{"compound": "bilayer LaI3", "method": "r2SCAN+rVV10", "work of separation [J/m²]": 0.221, "shear stiffness [GPa/nm]": 12.1, "gap between the layers' outermost nuclei [Å]": 2.202}
{"compound": "GaSrZn", "space_group": "C2/m", "method": "DFT (r2SCAN)", "quadrupole coupling size (Zn) [MHz]": 11.5, "highest NQR line (Zn) [MHz]": 3.40, "field gradient Vzz (Ga) [×10²¹ V/m²]": 4.71, "field gradient's asymmetry (Ga)": 0.18, "quadrupole coupling size (Ga) [MHz]": 19.5, "highest NQR line (Ga) [MHz]": 9.80}